Computed values

MoSSe (P63mc) | GFN1-xTB (tight binding) (remark: doubtful: it relaxed to a cell whose proportions differ from the given one's by over 8%) | unit cell volume (Z = 2) 113.5 Å³
PbHfO3 (R3m) | r²SCAN | unit cell volume (hexagonal axes, Z = 3) 215.9 Å³ | volume per atom 14.40 Å³
WAlO4 (C2/m) | PBEsol | unit cell volume (Z = 4) 238.7 Å³
YbHgSn (P-62m) | r²SCAN | unit cell volume (9 atoms) 232.5 Å³
MnFe2CoB2 (Cmm2) | r²SCAN (remark: doubtful) | unit cell volume 221.6 Å³ | number of formula units Z 4
SrCo2(AsO4)2 (R-3) | r²SCAN+U | unit cell volume (hexagonal axes, Z = 3) 477.8 Å³
BaAl2 (P63/mmc) | r²SCAN | unit cell volume (Z = 4) 314.2 Å³
HfZrCS (P-6m2) | rSCAN | unit cell volume 120.6 Å³ | number of formula units Z 2